First-principles data

La5Os2O12 (No. 12) by DFT-HSE06 → net magnetic moment 0.00 μB/formula unit
MnPd3PtNi3 (P-4m2) by DFT (LDA) (remark: doubtful; another spin order may be lower) → magnetic moment 5.37 μB/formula unit
V3Mn2Ga2 (No. 166) by DFT-r2SCAN → net magnetic moment 0.00 μB/formula unit
PuCl3 (P63/m) by PBEsol+SOC → total spin moment per formula unit 4.67 μB